DFT results

| crystal | symmetry | functional | remark | result |
|---|---|---|---|---|
| trigonal LiIr2O6 | P321 | DFT-r2SCAN | - | conventional cell volume (27 atoms) 261.1 Å³; volume per atom 9.670 Å³ |
| monoclinic PbGe3O8 | P2 | DFT-PBEsol | - | conventional cell volume (Z = 1) 123.6 Å³ |
| Mg4La5Al | P4/mmm | PET-OMat-S (machine-learned potential) | - | conventional cell volume 304.1 Å³; number of formula units Z 1; volume per atom 30.41 Å³ |
| monoclinic HfSn3O8 | P2/m | DFT-PBEsol | - | conventional cell volume (12 atoms) 147.1 Å³; volume per atom 12.26 Å³ |
| hexagonal LaCu2 | P6/mmm | DFT-PBEsol | - | conventional cell volume 59.33 Å³; number of formula units Z 1; volume per atom 19.78 Å³ |
| orthorhombic YScO3 | Pnma | DFT-r2SCAN | - | conventional cell volume (20 atoms) 245.0 Å³; volume per atom 12.25 Å³ |
| orthorhombic LaGaOS2 | Pbcm | DFT-PBEsol | - | conventional cell volume (20 atoms) 359.0 Å³ |
| defect pyrochlore KTaO3 | - | DFT-r2SCAN | - | conventional cell volume (80 atoms) 1184 Å³ |
| monoclinic CoSbTe | P2/m | r²SCAN+rVV10 | - | conventional cell volume (6 atoms) 124.1 Å³ |
| monoclinic InGaAl2O6 | Cm | DFT-PBEsol | - | conventional cell volume (20 atoms) 216.6 Å³; volume per atom 10.83 Å³ |
| orthorhombic TiO2 | Pnma | Buckingham (force field) | doubtful: it relaxed to a cell whose proportions differ from the given one's by over 8% | conventional cell volume 206.2 Å³; number of formula units Z 4; volume per atom 17.19 Å³ |
| rhombohedral LuNb3O6 | R-3 | DFT-r2SCAN | - | conventional cell volume (hexagonal axes, 60 atoms) 864.6 Å³ |
| triclinic BaSrY2O5 | P-1 | DFT-PBEsol | - | conventional cell volume 294.5 Å³; number of formula units Z 2 |
| hexagonal IrCu2 | P-62m | DFT-HSE06 | - | conventional cell volume (Z = 3) 118.4 Å³ |
| BaMg2InGe | I4mm | DFT-r2SCAN | - | conventional cell volume (10 atoms) 271.5 Å³ |
| cubic BaCl2 | Fm-3m | SevenNet-0 (machine-learned potential) | - | conventional cell volume 406.4 Å³; number of formula units Z 4 |
| monoclinic Pd4Pt3Ag2 | C2/m | DFT-r2SCAN | - | conventional cell volume (Z = 2) 279.0 Å³; volume per atom 15.50 Å³ |
| tetragonal LaAgSi | I-4m2 | DFT-r2SCAN | - | conventional cell volume 286.4 Å³; number of formula units Z 4 |
| Ga2AlSb3 | P3m1 | DFT-PBEsol | - | conventional cell volume 173.0 Å³; number of atoms in the cell 6 |
| tetragonal ZrTiSi | P4/nmm | DFT-HSE06 | - | conventional cell volume 104.9 Å³; number of atoms in the cell 6; volume per atom 17.49 Å³ |
| CoAl2 | Fd-3m | DFT-r2SCAN | - | conventional cell volume 1252 Å³; number of atoms in the cell 96 |
| diamond cubic Si | Fd-3m | SevenNet-l3i5 (machine-learned potential) | - | conventional cell volume (8 atoms) 163.4 Å³ |
| rhombohedral Ag2GaBi | R-3m | DFT-r2SCAN | - | conventional cell volume (hexagonal axes) 260.0 Å³; number of atoms in the cell 12 |
| rhombohedral MgAl2S4 | R-3m | rev-vdW-DF2 | - | conventional cell volume (hexagonal axes, Z = 3) 432.4 Å³ |
| monoclinic Ti4MoWAl6 | C2/m | DFT-HSE06 | - | conventional cell volume 373.6 Å³; number of atoms in the cell 24 |
| SrZnPH | P4/nmm | DFT-PBE | - | conventional cell volume 144.7 Å³; number of atoms in the cell 8 |
| tetragonal MnCo | P4/mmm | LAK | doubtful | conventional cell volume 27.14 Å³; number of formula units Z 1; volume per atom 13.57 Å³ |
| hexagonal Co2GaTaS6 | P6_3/mmc | r²SCAN+rVV10 | - | conventional cell volume (Z = 8) 1338 Å³ |
| rhombohedral HgGaSbTe | R3m | r²SCAN+rVV10 | - | conventional cell volume (hexagonal axes, 12 atoms) 376.1 Å³; volume per atom 31.34 Å³ |
| cubic Zr3Al | Pm-3n | DFT-PBE | - | conventional cell volume (Z = 2) 170.3 Å³ |
| cubic KRbNaInF6 | F-43m | DFT-PBEsol | - | conventional cell volume (40 atoms) 642.9 Å³ |
| orthorhombic CuIn2SbSe2 | F222 | PET-MAD-S 1.6 (machine-learned potential) | - | conventional cell volume (Z = 4) 666.9 Å³; volume per atom 27.79 Å³ |